PET-OMAD-S (machine-learned potential) gives hexagonal boron nitride in P-6m2 a volume of the unit cell of 11.55 Å³ and a number of atoms in the cell of 2. DFT-r2SCAN gives tetragonal CaMg2Au3 in P4/mmm a volume of the unit cell (Z = 1) of 116.5 Å³ and a volume per atom of 19.42 Å³. r2SCAN+rVV10 predicts that monoclinic PrZrCl7 in C2/m has a volume of the unit cell of 1016 Å³ and a number of formula units Z of 4. SevenNet-0 (machine-learned potential) gives tetragonal CaIn3Zn in I4mm a volume of the unit cell of 258.9 Å³ and a number of atoms in the cell of 10. DFT-PBE gives monoclinic GeSi2O6 in C2 a volume of the unit cell (18 atoms) of 245.8 Å³. GFN1-xTB (tight binding) predicts that monoclinic Al4GaAs5 in Cm has a volume of the unit cell of 442.0 Å³, a number of formula units Z of 2 and a volume per atom of 22.10 Å³. vdW-DF3-opt2 predicts that orthorhombic W2Ru5Ir in Amm2 has a volume of the unit cell (16 atoms) of 226.3 Å³ and a volume per atom of 14.14 Å³. DFT-r2SCAN gives La2Ag2In3 in Cmcm a volume of the unit cell (28 atoms) of 745.1 Å³. revPBE gives orthorhombic Ni3AgCu2Ge2 in Pmm2 a volume of the unit cell (8 atoms) of 106.5 Å³ and a volume per atom of 13.31 Å³. MACE-MPA-0 (machine-learned potential) predicts that trigonal ScCu2InO4 in P-3m1 has a volume of the unit cell (8 atoms) of 109.9 Å³ and a volume per atom of 13.73 Å³. DFT-HSE06 predicts that monoclinic Pb3S2Br2 in C2/m has a volume of the unit cell of 475.0 Å³, a number of formula units Z of 2 and a volume per atom of 33.93 Å³. DFT-r2SCAN gives orthorhombic Ce3Cu4Ge4 in Immm a volume of the unit cell (22 atoms) of 415.1 Å³ and a volume per atom of 18.87 Å³. DFT-PBEsol gives monoclinic Cu2InAlO4 in C2/m a volume of the unit cell (16 atoms) of 188.8 Å³. DFT-PBE gives rhombohedral TaMoSi2 in R-3m a volume of the unit cell (hexagonal axes, 12 atoms) of 196.5 Å³ and a volume per atom of 16.38 Å³. DFT-PBEsol predicts that tetragonal LiBiHf2O6 in I-42m has a volume of the unit cell of 256.0 Å³ and a number of formula units Z of 2. DFT-PBEsol predicts that cubic TaMnCo2 in Fm-3m has a volume of the unit cell of 202.9 Å³ and a number of atoms in the cell of 16. DFT-PBEsol gives tetragonal PbSn4 in I-4m2 a volume of the unit cell of 725.1 Å³, a number of formula units Z of 4 and a volume per atom of 36.25 Å³. DFT-PBE predicts that rhombohedral YGaAl2O6 in R32 has a volume of the unit cell (hexagonal axes, 30 atoms) of 300.3 Å³. rev-vdW-DF2 predicts that orthorhombic InBPAs in Pmm2 has a volume of the unit cell (4 atoms) of 77.74 Å³ and a volume per atom of 19.43 Å³. PET-MAD-S 1.6 (machine-learned potential) predicts that WGeSi in I4mm has a volume of the unit cell (Z = 2) of 85.05 Å³. DFT-PBE gives trigonal TaNb2C3 in P-3m1 a volume of the unit cell (6 atoms) of 67.51 Å³. DFT-PBEsol gives Hf3NbCN3 in I4mm a volume of the unit cell of 182.4 Å³ and a number of atoms in the cell of 16. DFT-PBEsol gives tetragonal Na2CdSnS4 in I-4 a volume of the unit cell of 421.0 Å³ and a number of atoms in the cell of 16. DFT-r2SCAN gives Ra2Fe2OS2F2 in I4/mmm a volume of the unit cell (Z = 2) of 342.4 Å³. r2SCAN+rVV10 predicts that K2Sn2Se3 in I213 has a volume of the unit cell of 959.8 Å³ and a number of formula units Z of 4. DFT-PBEsol gives orthorhombic Ga5BAs6 in Pmm2 a volume of the unit cell (12 atoms) of 251.2 Å³ and a volume per atom of 20.94 Å³. DFT-HSE06 gives RbNa2TcO4 in I-4 a volume of the unit cell of 274.5 Å³, a number of atoms in the cell of 16 and a volume per atom of 17.15 Å³. DFT-r2SCAN predicts that hexagonal hafnium mononitride in P63/mmc has a volume of the unit cell (4 atoms) of 46.20 Å³. DFT-r2SCAN gives rhombohedral Nb4SiSe8 in R3m a volume of the unit cell (hexagonal axes, Z = 3) of 860.7 Å³. MACE-MPA-0 (machine-learned potential) gives CaMg4Zr in P-6m2 a volume of the unit cell of 303.2 Å³ and a number of atoms in the cell of 12. MACE-MPA-0 (machine-learned potential) predicts that trigonal EuMg2Bi2 in P-3m1 has a volume of the unit cell of 157.4 Å³, a number of atoms in the cell of 5 and a volume per atom of 31.47 Å³. DFT-r2SCAN predicts that trigonal GaB5P6 in P3m1 has a volume of the unit cell of 154.5 Å³ and a number of atoms in the cell of 12.